According to DFT (r2SCAN), Ru2NiSc4 (R-3m) has an average Bader volume per Sc atom of 11.8 Å3, an average Bader volume per Ni atom of 18.0 Å3 and an average Bader volume per Ru atom of 30.7 Å3.